First-principles data

Rb2Pb4O7 (P-1) by r2SCAN shifted to the HSE06 gap -> n(0) 2.12, ε_inf 4.50, refractive index at 589 nm 2.31, long-wavelength birefringence 0.065, double refraction for 589 nm light 0.137, direct absorption edge (α = 1 μm⁻¹) 2.05 eV
Tl3Mn2Br3Cl4 (Immm) by r2SCAN+U+rVV10 shifted to the HSE06 gap -> n(0) 2.02, ε_inf 4.08, refractive index at 589 nm 2.08, long-wavelength birefringence 0.034, double refraction for 589 nm light 0.039, Abbe number (νd) 23